Calculated properties

## NbPtGe [P63mc]
SOGGA results
formation energy: -0.54 eV/atom

## Ge1 Te4 Y4 [C2/m, monoclinic], Zr_{Y} defect, atomic position 4i: 0.41, 0, 0.09
r2SCAN+rVV10 with HSE06 band edges results
transition level above valence band (+1/0): 0.17 eV
transition level below conduction band (+1/0): 0.01 eV

## intermetallic Ra4SnBi [I4mm, tetragonal]
r²SCAN results
volume: 50.1 Å³/atom

## B2 Ca2 Mn1 O6 [P-1, triclinic]
r2SCAN+U results
energy above hull: 24 meV/atom
density: 3.53 g/cm³